Sr₃Rh(CN)₃ (P6₃/m)
functional: derived from AMSET without the carriers' screening of phonons (r2SCAN's bands fitted to HSE06's, with spin-orbit coupling), and from the phonons' Boltzmann equation (r2SCAN)
maximum p-type thermoelectric figure of merit at 600 K (κL scaled from 300 K): 0.16

Sr₄SbI₅ (C2/m)
functional: derived from AMSET without the carriers' screening of phonons (r2SCAN's bands fitted to HSE06's, with spin-orbit coupling), and from the phonons' Boltzmann equation (r2SCAN+rVV10)
maximum p-type thermoelectric figure of merit at 600 K (κL scaled from 300 K): 0.225

Ba₂LaAg₅Se₆ (C2/m)
functional: derived from AMSET without the carriers' screening of phonons (r2SCAN's bands fitted to HSE06's, with spin-orbit coupling), and from the phonons' Boltzmann equation (r2SCAN+rVV10)
maximum p-type thermoelectric figure of merit at 600 K (κL scaled from 300 K): 0.27

Si₂TeS₂ (Cc)
functional: derived from AMSET without the carriers' screening of phonons (r2SCAN's bands fitted to HSE06's, with spin-orbit coupling), and from the phonons' Boltzmann equation (r2SCAN+rVV10)
maximum p-type thermoelectric figure of merit at 600 K (κL scaled from 300 K): 0.51